Simulation summary

HSE06 predicts that LiPa<sub>3</sub>O<sub>8</sub> (space group Pm-3m, cubic) has a volume of 12.4 Å³ per atom.